Q: What does r²SCAN give for the (0001) rhombohedral Sr$_{2}$CuSi surface in R3m, No. 160?
A: The E$_{ad}$ of F using r²SCAN is -3.346 eV.